Calculated properties

melilite-type Be2Dy2GeO7(201) (top layer 2 O, then O) was studied in r2SCAN meta-GGA (remark: 4f levels left out), where its computed gap at face equals 4.24 eV.